Simulation summary

[PET-OMat-S (machine-learned potential)] intermetallic RhPdIn2 (space group P4/mmm), initial structure: P4/mmm, variant 2: C44 = 57.55 GPa, energy relative to the P4/mmm (form 1) phase = -7.01 meV per atom, polycrystalline Poisson's ratio ν (Hill average) = 0.370, longitudinal wave velocity of the polycrystalline aggregate = 4.080 km/s, shear sound speed (polycrystalline) = 1.853 km/s, θ_D from the mean sound velocity = 239.5 K
[r²SCAN+rVV10] RbLiPuS3 (rubidium lithium plutonium sulfide) (space group Cmcm): saturation magnetization = 0.31 T
[r²SCAN+rVV10] Cs2NpPuSe4 (cesium neptunium plutonium selenide) (space group P2/m): 5f-projected electron count per Pu site in the occupied bands = 5.3, plutonium 5f band centre (filled states only, valence band top at zero) = -1.05 eV, 4p-projected electron count per Se site in the occupied bands = 4.7, selenium 4p band centre (filled states only, valence band top at zero) = -2.80 eV
[LDA] intermetallic Zn3Cu (space group Pmmm): near-Fermi-level density of states (DOS, window half-width ≈ 0.2 eV) = 0.257 states/eV per atom, average electron speed at the Fermi level = 10.93 10⁵ m/s
[r2SCAN] LaGaC3 (lanthanum gallium carbide) (space group P6/mmm): computed band-gap energy = 0.00 eV
[r²SCAN+rVV10 with HSE06 band edges] O1-NiO2, O-site Cl (Cl_O): charge-state transition level (1+/0) referenced to the VBM = 1.67 eV, charge-state transition level (1+/0) under the CBM = 0.81 eV, charge-state transition level (0/1−) referenced to the VBM = 2.10 eV
[HSE06] K3AgF7 (potassium silver fluoride) (space group Cm): size of the largest magnetic moment inside any silver atomic sphere = 0.38 Bohr magnetons, size of the largest magnetic moment inside any fluorine atomic sphere = 0.26 Bohr magnetons
[r2SCAN] intermetallic SrIrIn3Ga (space group Pmma): average Bader charge of Sr = 1.34 e, average Bader charge of Ir = -1.47 e, average Bader charge of In = -0.05 e, average Bader charge of Ga = 0.28 e
[r2SCAN] intermetallic MgPd15Bi4 (space group P4/mmm): computed energy gap including spin-orbit interaction = 0.00 eV
[HSE06] BaMgO2 (space group P3121): computed E_g^dir = 4.82 eV, computed energy gap including spin-orbit interaction = 4.70 eV
[r2SCAN] non-crystalline O0.625Al0.25Si0.125, Al-site Hf (Hf_Al), site average (remark: the same calculation in HSE06 failed its lab check; a learned potential made the glass): charge-state transition level (1+/0) referenced to the VBM = 3.82 eV, charge-state transition level (0/1−) referenced to the VBM = 3.67 eV, charge-state transition level (1+/1−) referenced to the VBM = 3.75 eV
[r2SCAN] intermetallic Mg2Pd6Cu (space group P4_2/mnm): bare intraband plasma frequency ħω_p = 4.26 eV, lowest bare plasma energy over all polarisations = 2.94 eV, energy of the lowest plasmon mode = 7.09 eV, plasmonic quality factor −ε_1/ε_2 at 633 nm = 0.35, percentage of solar radiation absorbed by an opaque slab = 37 %, visible light transmittance of a 10 nm film = 27 %